{"compound": "cubic magnesium scandium sulfide", "space_group": "Fd3̄m, No. 227", "system": "hole transport", "method": "r2SCAN+SOC", "Seebeck coefficient at 900 K and a carrier concentration of 1e+18 cm⁻³ [μV/K]": 746, "Seebeck coefficient at 900 K and a carrier concentration of 1e+19 cm⁻³ [μV/K]": 548, "Seebeck coefficient at 900 K and a carrier concentration of 1e+20 cm⁻³ [μV/K]": 352, "Seebeck coefficient at 900 K and a carrier concentration of 1e+21 cm⁻³ [μV/K]": 168}